With r²SCAN+rVV10, we obtain for PbIn2UCl8 (P2/m) an in-plane hole effective mass m*_h,∥ of 3.3 m₀, a valence-band density-of-states effective mass of 2.1 m₀, a valence-band effective DOS at room temperature of 7.4e+19 per cm³, a spacing between the uppermost valence band and the next one of like spin of 0.10 eV and an energy spacing ΔE between the α- and β-spin valence-band tops of 0.29 eV.
Calculations on AgAs2F12 (P-1, No. 2) with r²SCAN+rVV10 yield an in-plane hole effective mass m*_h,∥ of 26 m₀, a valence-band density-of-states effective mass of 12 m₀, a valence-band effective DOS at room temperature of 1.1e+21 per cm³, a spacing between the uppermost valence band and the next one of like spin of 0.67 eV and an energy spacing ΔE between the α- and β-spin valence-band tops of 0.18 eV.